r2SCAN predicts that tetragonal Au₄Ag₃Cu in I4/mmm, tetragonal has a permittivity at 633 nm (ε1) of -13 and a permittivity at 633 nm (ε2) of 2.9. r2SCAN predicts that LaPd2AsP in P4/nmm has a permittivity at 633 nm (ε1) of 2.6 and a permittivity at 633 nm (ε2) of 11. r2SCAN gives cubic Ir₆Pa₂B in Fm3̄m, cubic a permittivity at 633 nm (ε1) of 14 and a permittivity at 633 nm (ε2) of 24. r2SCAN gives trigonal In₂Zn₂Au₄Sc₃ in P3̄m1, trigonal a permittivity at 633 nm (ε1) of -8.3 and a permittivity at 633 nm (ε2) of 15. r2SCAN predicts that tetragonal In₂AgLa in I4/mmm, tetragonal has a permittivity at 633 nm (ε1) of -12 and a permittivity at 633 nm (ε2) of 18. r2SCAN gives orthorhombic VZrB₃ in Cmcm, orthorhombic a permittivity at 633 nm (ε1) of 2.3 and a permittivity at 633 nm (ε2) of 21. r2SCAN predicts that hexagonal Cu₃Ni₂Eu in P6/mmm, hexagonal has a permittivity at 633 nm (ε1) of -6.9 and a permittivity at 633 nm (ε2) of 16. r2SCAN gives tetragonal Co₂HfB₂ in I4/mmm, tetragonal a permittivity at 633 nm (ε1) of 0.77 and a permittivity at 633 nm (ε2) of 26. r2SCAN gives orthorhombic ZnRh₃La₄ in Pmm2, orthorhombic a permittivity at 633 nm (ε1) of 0.32 and a permittivity at 633 nm (ε2) of 22. r2SCAN predicts that orthorhombic Al₅Ga in Cmmm, orthorhombic has a permittivity at 633 nm (ε1) of -62 and a permittivity at 633 nm (ε2) of 37. r2SCAN predicts that Ac2Au3Al4Ge in P-4m2 has a permittivity at 633 nm (ε1) of 0.04 and a permittivity at 633 nm (ε2) of 15. r2SCAN predicts that rhombohedral Al₂Ga₂Ag in R3̄m, rhombohedral has a permittivity at 633 nm (ε1) of -53 and a permittivity at 633 nm (ε2) of 24. r2SCAN predicts that hexagonal Zn₂Pd₃Y in P6/mmm, hexagonal has a permittivity at 633 nm (ε1) of -4.6 and a permittivity at 633 nm (ε2) of 17. r2SCAN gives monoclinic AlCu₁₁La in C2/m, monoclinic a permittivity at 633 nm (ε1) of -13 and a permittivity at 633 nm (ε2) of 14. r2SCAN gives tetragonal GaCu₂Rh₅B₂ in P4/mbm, tetragonal a permittivity at 633 nm (ε1) of -0.80 and a permittivity at 633 nm (ε2) of 16. r2SCAN predicts that orthorhombic Ni₂Sc₃Y in Pmc2₁, orthorhombic has a permittivity at 633 nm (ε1) of -1.2 and a permittivity at 633 nm (ε2) of 18. r2SCAN predicts that SrIrIn in Pnma has a permittivity at 633 nm (ε1) of -2.2 and a permittivity at 633 nm (ε2) of 23. r2SCAN predicts that tetragonal Ga₂Nb₅Ge in I4/mcm, tetragonal has a permittivity at 633 nm (ε1) of 4.8 and a permittivity at 633 nm (ε2) of 21. r2SCAN predicts that Y2Sn3 in P4/m has a permittivity at 633 nm (ε1) of -4.1 and a permittivity at 633 nm (ε2) of 24. r²SCAN+rVV10 predicts that orthorhombic Na₃PoS₂ in Ibam, orthorhombic has a permittivity at 633 nm (ε1) of 5.1 and a permittivity at 633 nm (ε2) of 2.5. r2SCAN gives rhombohedral Zn₂AgPdSc₄ in R3̄m, rhombohedral a permittivity at 633 nm (ε1) of -1.6 and a permittivity at 633 nm (ε2) of 8.5.